In2ZnNF5 in Pmn2_1, #31
functional: r²SCAN+rVV10
B0: 72 GPa

Cd2Mn3O8 in C2/m
functional: r²SCAN+U
Pugh's ratio B/G: 2.75
compressional wave velocity: 6.31 km/s
shear wave velocity: 3.12 km/s
average acoustic velocity: 3.50 km/s
Debye temp.: 465 K
κ_min: 1.4 W/(m·K)

AlO3H3 in P2_12_12_1, #19
functional: r2SCAN meta-GGA
r.m.s. amplitude of vibration of hydrogen parallel to the a axis at 298 K: 0.141 Å
RMS atomic displacement (H, b axis, 298 K): 0.134 Å
r.m.s. amplitude of thermal vibration of H along the c-axis at T = 298 K: 0.132 Å

Ti2ZrS5Se in P3m1
functional: PBEsol+DMFT
long-time d-shell moment in the paramagnet (maximum over sites): 0.034 Bohr magnetons
instantaneous d-shell moment (maximum over sites): 1.451 Bohr magnetons
m*/m_band: 1.030

magnesium aluminum telluride MgAl2Te4 in I-4, #82
functional: r2SCAN meta-GGA
theoretical density: 4.24 g/cc
E_hull (compound itself excluded from the hull): -12 meV per atom
cohesive energy of the solid: 3.28 eV per atom

C16H20S2 in P-1, #2, pressure: 4 GPa
functional: rVV10
mean atomic volume: 8 Å³ per atom

CsRbSiO2S in C2/m
functional: r²SCAN+rVV10 shifted to the HSE06 gap
threshold energy for direct absorption of 1 per micrometer: 5.17 eV
theoretical absorption onset relative to the band gap: 0.38 eV
threshold energy for direct absorption of 10 per micrometer: 5.81 eV
direct absorption coefficient at 589 nm: 0.00 per μm
ideal solar cell efficiency for a 0.5 μm thick absorber with direct absorption only: 0.0 %

Sc2Zn2In in P4/mbm
functional: r2SCAN meta-GGA
smallest zinc–zinc separation d_min: 2.51 Å
first-neighbor distance r(Zn–In): 2.81 Å
first-neighbor distance r(Sc–Zn): 2.82 Å

Sc6Ge2PS3 in C2/m
functional: r2SCAN meta-GGA
unscreened free-electron (Drude) plasma energy: 3.42 eV
minimum principal-axis bare plasma energy ħω_p,min: 3.27 eV
lowest-energy plasmon: 17.99 eV
opaque-surface solar absorptance α_sol: 58 %
light transmittance τv of a 10 nm layer: 36 %
width of the photon-energy range with hyperbolic dispersion: 0.00 eV

strontium aluminum germanide Sr3Al2Ge4 in C2/m, #12, Zn_{Al}, substitution level 1/6
functional: r²SCAN+SOC
remark: doubtful: it includes the strain energy of another functional's geometry
energy of substitution: 0.3 eV

La4O4(PO4)Cl in Pmn21
functional: r2SCAN meta-GGA
electron band mass: 1.50 m_0

scandium aluminum carbide ScAl3C3 in P6_3/mmc, #194, free holes
functional: r²SCAN + spin-orbit coupling
remark: The undoped crystal's own electrons and holes change the coefficient by 10 μV/K or more up to 10¹⁹ per cm³ at 600 K and up to 10²⁰ at 900 K, and the second set's often at heavier doping and lower temperature too. Those values, of which some even have their sign reversed, hang on the gap, and on giving electrons and holes the same relaxation time. r2SCAN usually makes a gap too narrow. HSE06 gives these bands a gap of 0.74 eV
S (900 K, doping 1e+20 cm⁻³): 165 uV/K

ZrRhCu2 in I4/mmm
functional: r2SCAN meta-GGA
⟨V_Bader⟩(Zr): 12.5 Å3
⟨V_Bader⟩(Rh): 18.3 Å3
⟨V_Bader⟩(Cu): 13.5 Å3

Nb4Fe4Ge3Si4 in I4/mmm, double counting: fixed, kelvin: 600
functional: PBEsol+DMFT at 600 K with a fixed double counting, paramagnetic
gap in the paramagnetic DMFT spectral function: 0.0 eV
DMFT mass enhancement: 1.60
Sommerfeld coefficient γ per formula unit from DMFT: 57.0 mJ/(mol K²)
maximum persistent local moment μ_loc (one Cartesian component, paramagnetic DMFT): 0.60 Bohr magnetons
highest DMFT-calculated instantaneous local moment along the quantization axis: 1.77 Bohr magnetons

X1-La2SiO5
functional: r2SCAN meta-GGA
high-frequency dielectric constant: 3.62
ionic permittivity: 11.1
optical index n: 1.90
optical birefringence: 0.037
reflectance R (hν < Eg): 0.097
αel: 13.1 Å³ per formula unit
observed: refractive index 1.855 (at 589 nm, middle principal value)

Cd3O2S in Cc, #9, Cd_{S}
functional: DD-RSH-CAM
E(2+/+) - E_VBM: 1.53 eV
E_CBM - E(2+/+): 0.05 eV
E(+/0) - E_VBM: 1.56 eV
E_CBM - E(+/0): 0.01 eV

thallium oxide Tl2O in R-3m, #166
functional: r²SCAN+rVV10
Pugh's ratio B/G: 2.08
compressional wave velocity: 2.13 km/s
shear wave velocity: 1.15 km/s
average acoustic velocity: 1.29 km/s
Debye temp.: 135 K
κ_min: 0.31 W/(m·K)

yttrium selenide Y2Se3 in R-3c, #167
functional: DFT (PBEsol)
electron band mass: 0.82 m_0

TlGeClF2 in P2_1/m, #11
functional: r²SCAN+rVV10
theoretical smallest direct gap: 3.84 eV
theoretical Eg^SOC: 3.53 eV

titanium sulfide TiS2 in R-3m, #166, Al_{Ti}, growth conditions giving the lowest defect formation energy
functional: r²SCAN+rVV10 with HSE06 band edges
midgap formation energy: 0.68 eV

Ba3Sn2O7 in Cmmm, holes
functional: HSE06 + spin-orbit coupling
maximum power factor per unit relaxation time (PF/τ) at room temperature: 12 ×10¹⁰ W/(m K² s)
maximum power factor per unit relaxation time (PF/τ) at 600 K: 29 ×10¹⁰ W/(m K² s)
maximum power factor per unit relaxation time (PF/τ) at 900 K: 36 ×10¹⁰ W/(m K² s)

La-In-Sn compound La2In3Sn in Pmm2, #25
functional: r2SCAN meta-GGA
number of electrons in occupied 5p states per In atom: 2.2
occupied In 5p band centre relative to EF: -2.55 eV
number of electrons in occupied 5s states per Sn atom: 1.2
occupied Sn 5s band centre relative to EF: -8.03 eV
number of electrons in occupied 5p states per Sn atom: 2.8
occupied Sn 5p band centre relative to EF: -2.73 eV

Pd4Au4Zn in I4/mmm
functional: r2SCAN meta-GGA
R at λ = 450 nm: 50 %
R at λ = 550 nm: 57 %
R at λ = 633 nm: 61 %
R at λ = 650 nm: 62 %

Li-Ag compound LiAg in I4_1/amd, #141
functional: r2SCAN meta-GGA
ρλ along the worst axis: 11.2 ×10⁻¹⁶ Ω m²

Y8Ge3PSe4 in R-3m, #166
functional: r2SCAN meta-GGA
CIE L*: 65
CIE 1976 a* coordinate: 2
b* coordinate in CIELAB colour space: 4
chroma C*: 4

Fr3IF2 in Immm, #71
functional: r²SCAN shifted to the HSE06 gap + spin-orbit coupling
threshold energy for direct absorption of 1 per micrometer: 4.52 eV
theoretical absorption onset relative to the band gap: 0.12 eV
threshold energy for direct absorption of 10 per micrometer: 5.61 eV
direct absorption coefficient at 589 nm: 0.00 per μm
ideal solar cell efficiency for a 0.5 μm thick absorber with direct absorption only: 0.0 %

calcium zinc bromide CaZnBr4 in Cmcm, #63
functional: r²SCAN+rVV10
effective mass of electrons along the crystallographic a axis: 0.36 m_0
electron effective mass along c: 0.48 m_0
electron mass parallel to the b-axis: 0.69 m_0

potassium scandium molybdenum oxide K3Sc2MoO6 in C2/m, #12
functional: r²SCAN+U
first-neighbor distance r(Sc–O): 2.14 Å
first-neighbor distance r(Mo–O): 2.18 Å
first-neighbor distance r(K–O): 2.68 Å

molybdenum bismuth sulfide MoBi2S in C2/m, #12
functional: r²SCAN+rVV10
unscreened free-electron (Drude) plasma energy: 3.50 eV
minimum principal-axis bare plasma energy ħω_p,min: 0.91 eV
lowest-energy plasmon: 18.19 eV
opaque-surface solar absorptance α_sol: 45 %
light transmittance τv of a 10 nm layer: 19 %
width of the photon-energy range with hyperbolic dispersion: 0.19 eV

SbAs3Te6 in P2_1/m, #11, V_{Te}, Wyckoff 2e, fractional coordinates (0.57, 0.25, 0.9), defect formation energy minimized over allowed chemical potentials
functional: r²SCAN+rVV10 with HSE06 band edges
remark: further charges may be stable
midgap formation energy: 1.28 eV

terbium vanadium oxide Tb5V2O12 in P-1, #2
functional: r²SCAN+U
formation enthalpy: -3.5 eV per atom

Hf-Bi compound HfBi2 in Pnnm, #58
functional: r²SCAN+rVV10
ρλ along the worst axis: 121 ×10⁻¹⁶ Ω m²